Computed values

compound	symmetry	case	theory	remark	result
Pd2Cu2Al3	R-3m	-	r2SCAN meta-GGA	-	energy above the hull (EAH) 60 meV per atom; cohesive energy Ec 4.39 eV/atom; DOS at EF 0.24 per eV per atom; unenhanced Sommerfeld coefficient γ 4.06 mJ/(mol K²); theoretical density 7.36 g/cc
RhNiP	F-43m	-	PBEsol+DMFT	-	γel 4.038 mJ/(mol K²)
Sc4TiN5	C2/m	-	r²SCAN, harmonic	-	ω_upper/ω_lower of the lowest phonon gap (r2SCAN, 1 if none) 1; zero-point vibrational energy (ZPVE) from the r2SCAN meta-GGA 72.6 meV per atom; lattice vibrational entropy (r2SCAN, T = 298 K) 146 J/(mol K)
Zr4PdZn3	P4/mmm	-	r2SCAN meta-GGA	-	energy above the hull (EAH) 34 meV per atom; cohesive energy Ec 4.29 eV/atom; DOS at EF 0.49 per eV per atom; unenhanced Sommerfeld coefficient γ 9.36 mJ/(mol K²); theoretical density 7.54 g/cc
FeIrBr6	P-31c	-	r²SCAN+U+rVV10	-	CV at 50 K 76.8 J/(mol K); CV at 100 K 142.4 J/(mol K); CV at 200 K 181.6 J/(mol K); CV at 298 K 191.2 J/(mol K); CV at 600 K 197.6 J/(mol K); CV at 1000 K 198.4 J/(mol K)
Zr2RuPdSb2	I-42d	-	r2SCAN meta-GGA	-	S_vib(50 K) 15.6 J/(mol K); S_vib(100 K) 62.4 J/(mol K); S_vib(200 K) 144.0 J/(mol K); S_vib(298 K) 199.2 J/(mol K); S_vib(600 K) 300.6 J/(mol K); S_vib(1000 K) 376.8 J/(mol K)
BaSrGa	C2/m	-	r2SCAN meta-GGA	-	energy above the hull (EAH) 37 meV per atom; cohesive energy Ec 2.54 eV/atom; DOS at EF 0.70 per eV per atom; unenhanced Sommerfeld coefficient γ 4.95 mJ/(mol K²); theoretical density 4.03 g/cc
hafnium tritelluride (HfTe3)	P2_1/m	-	r²SCAN+rVV10	-	CV at 50 K 49.6 J/(mol K); CV at 100 K 80.8 J/(mol K); CV at 200 K 94.4 J/(mol K); CV at 298 K 97.2 J/(mol K); CV at 600 K 99.2 J/(mol K); CV at 1000 K 99.6 J/(mol K)
Ni3Al4:Fe,Zn (7 Fe_Ni per 24 Ni sites, 13 Zn_Al per 32 Al sites)	-	-	r2SCAN meta-GGA	it fails the test of stability	(V_compound − V_elements)/V_elements -2.19 %; formation energy -0.321 eV/atom; energy relative to competing phases 0.12 eV/atom
dinickel silicide (Ni2Si)	-	(100) surface slab, approximately 8 Å thick, with Pd on the outermost Ni sites	PBEsol+DMFT	-	γel 2.559 mJ/(mol K²)
CuZnCr4S8	F-43m	-	r2SCAN meta-GGA	-	S_vib(50 K) 20 J/(mol K); S_vib(100 K) 87 J/(mol K); S_vib(200 K) 235 J/(mol K); S_vib(298 K) 353 J/(mol K); S_vib(600 K) 581 J/(mol K); S_vib(1000 K) 756 J/(mol K)
ScZr2GaC	P4/mmm	-	r2SCAN meta-GGA	-	energy above the hull (EAH) 97 meV per atom; cohesive energy Ec 5.86 eV/atom; DOS at EF 0.43 per eV per atom; unenhanced Sommerfeld coefficient γ 5.05 mJ/(mol K²); theoretical density 5.71 g/cc
TaRuRhGa	F-43m	lattice parameters set to ZrRuRhGa values	PBEsol+DMFT	-	γel 11.916 mJ/(mol K²)
Cr2TaNbC4	R-3m	-	PBEsol+DMFT	-	γel 57.464 mJ/(mol K²)
LaYGa2O6	C2/c	-	PET-MAD, harmonic, on a structure that the potential relaxed and DFT didn't	-	ω_upper/ω_lower of the lowest phonon gap (MLIP, 1 if none) 1.03; zero-point vibrational energy (ZPVE) from a machine-learning interatomic potential 61.6 meV per atom; MLIP vibrational entropy S_vib at 298 K 215 J/(mol K)
LuPtP	P-6m2	-	r2SCAN meta-GGA	-	energy above the hull (EAH) 0.0 meV per atom; cohesive energy Ec 5.88 eV/atom; DOS at EF 0.32 per eV per atom; unenhanced Sommerfeld coefficient γ 2.28 mJ/(mol K²); theoretical density 12.22 g/cc; formation enthalpy with spin-orbit coupling -1.406 eV/atom